We ran DFT (r2SCAN) on Hf₂Nb₂C₃ in R3̄m, no. 166 and found that its unit cell volume (hexagonal axes, Z = 3) is 277.0 Å³ and its volume per atom is 13.19 Å³.
When zinc telluride (ZnTe) in P6₃/mmc, no. 194 is calculated with DFT-PBEsol, the unit cell volume is 91.54 Å³, the number of atoms in the cell is 4 and the volume per atom is 22.89 Å³.